Computed values

r2SCAN+rVV10 with HSE06 band edges run on film of GeS(001) (Pnma) on SiO2(001) (P4_12_12) finished: valence band step from SiO2 to GeS = 4.10 eV, conduction band step from SiO2 to GeS = -1.77 eV
DFT (r2SCAN) run on NbNi14W [P4/mmm] finished: ρλ product along the least favorable axis = 25.2 ×10⁻¹⁶ Ω m², spin polarisation of the current = 15 %
DFT (PBEsol) run on Sc5YN6 [P4/mmm] finished: single-crystal elastic constant C44 = 156.3 GPa, polycrystalline Poisson's ratio ν (Hill average) = 0.195, polycrystalline P-wave velocity = 9.309 km s⁻¹, S-wave velocity of the polycrystalline material = 5.733 km s⁻¹, Debye temperature (elastic) = 828.0 K
r2SCAN+rVV10 run on C2NY6 [C2/m] finished: net magnetization = 0.056 T, spin polarization at E_F = -5 %
r2SCAN+rVV10 run on Ba2GaLaS5 [Cmc2_1] finished: elastic modulus c11 = 94.2 GPa, elastic modulus c12 = 29.6 GPa, elastic modulus c13 = 33.2 GPa, elastic modulus c22 = 57.4 GPa, elastic modulus c23 = 34.4 GPa, elastic modulus c33 = 59.9 GPa
DFT (r2SCAN) run on La5In4Ge [P4/mmm] finished: ρλ product along the least favorable axis = 41.5 ×10⁻¹⁶ Ω m²
r2SCAN+rVV10 run on C8H7N3 [P2_1/c] finished: formation enthalpy = 0.0 eV atom⁻¹
DFT (r2SCAN) run on Bi2PtRuZr2 [I-42d] finished: NN Ru–Bi separation = 2.76 angstrom, NN Zr–Ru separation = 2.78 angstrom, NN Zr–Pt separation = 2.81 angstrom
DFT (r2SCAN) run on Zr3TiBi2 [Immm] finished: DOS at the Fermi level = 0.40 per eV per atom
r2SCAN+rVV10 run on Ag2CdGeSeTe3 [Cm], 300 K finished: lattice contribution to the thermal conductivity parallel to a = 0.63 W/(m·K), lattice thermal conductivity along the b axis = 0.63 W/(m·K), κ_L along c = 0.49 W/(m·K)
CAM-B3LYP run on O5SSb2 [Cm], at 5 gigapascals finished: theoretical E_gap = 6.1 eV
DFT (r2SCAN) run on Ti3RuZn2, (101) film, about 9 Å thick ({310} on the underlying cubic axes) finished: theoretical E_gap = 0.0 eV